DFT results

Within r2SCAN meta-GGA, Y₂MnCuC (No. 123) is found to have a critical temperature for antiferromagnetic order of 893 K, a T_ord (mean field) of 1330 K, an energy span of the magnon dispersion of 415 meV and a maximum spin-wave velocity of 73 km/s.